Q: What does r2SCAN give for La2Ir3Ge5 (Ibam) (remark: metallic, and in good metals electrons carry most of the heat)?
A: The Pugh's ratio B/G is 2.16, the longitudinal wave velocity is 4.62 km s⁻¹, the transverse sound velocity is 2.47 km s⁻¹, the average sound velocity is 2.76 km s⁻¹, the Debye temperature is 308 K and the minimum lattice contribution to the thermal conductivity is 0.75 W/m-K.